Computed values

Task: estimate the HSE06 with spin-orbit coupling result for Rb2TiAs2 (space group Ibam).
Answer: calculated Eg 0.92 eV

Task: estimate the r²SCAN+rVV10 result for a sheet of NiSe (space group P-3m1) (4 layers).
Answer: cleavage energy 0.41 J/m²